Simulation summary

Calculations on Cs2K2AgAuSb2 in No. 2 with GGA-PBEsol yield a formation energy of -0.4 eV per atom.
Calculations on chalcocyanite (CuSO4) with r2SCAN+rVV10 yield a formation energy of -1.3 eV per atom. Experimentally, it has a formation enthalpy of -769.9 kJ/mol (orthorhombic, 298 K).
With r2SCAN+U, we obtain for Mn6OF11 in Cm a formation energy of -2.8 eV per atom.
With rVV10, we obtain for V2MoS2Se4 in No. 156 a formation energy of -0.7 eV per atom.